Calculated properties

1. Sc5Bi4Se (I4/mmm): SevenNet-0 (machine-learned potential) unit cell volume 526.5 Å³, number of formula units Z 2, volume per atom 26.33 Å³
2. LuBiF6 (P-6): hybrid DFT (HSE06) unit cell volume (8 atoms) 112.7 Å³